Simulation summary

Crystal & Space group & Functional & Result \\
\hline
monoclinic SnGeSi2O8 & C2 & DFT (PBE) & cell volume V 389.8 Å³; number of formula units Z 2 \\
thiogallate-type cadmium aluminum selenide & - & DFT (r2SCAN) & cell volume (14 atoms) 364.9 Å³; volume per atom 26.07 Å³ \\
orthorhombic Al5NP3As & Imm2 & r2SCAN+D3(BJ) & unit cell volume (Z = 2) 363.1 Å³; volume per atom 18.16 Å³ \\
cubic PtPd6Cu & Fm-3m & SevenNet-l3i5 (machine-learned potential) & conventional cell volume (Z = 4) 482.9 Å³; volume per atom 15.09 Å³ \\
ScFe4P2 & P42/mnm & DFT (r2SCAN) & unit cell volume 182.8 Å³; number of atoms in the cell 14 \\
tetragonal Ca2ScTaO6 & I4/m & DFT (PBE) & unit cell volume 253.5 Å³; number of formula units Z 2 \\
monoclinic HgAl2Se2 & C2/m & DFT (PBEsol) & volume of the unit cell 266.8 Å³; number of atoms in the cell 10 \\
NiAl & R-3m & PET-OMat-S (machine-learned potential) & volume of the unit cell (hexagonal axes) 72.10 Å³; number of atoms in the cell 6; volume per atom 12.02 Å³ \\
monoclinic CuCd2Cl6 & C2/m & r2SCAN+rVV10 & unit cell volume (18 atoms) 419.2 Å³ \\
tetragonal LaLu2Zn & P4mm & DFT (r2SCAN) & unit cell volume (Z = 1) 110.3 Å³; volume per atom 27.57 Å³ \\
monoclinic TaVPt2 & C2/m & SevenNet-0 (machine-learned potential) & unit cell volume 252.0 Å³; number of formula units Z 4 \\
monoclinic PbCd3Se2S2 & C2 & DFT (r2SCAN) & conventional cell volume 462.1 Å³; number of atoms in the cell 16 \\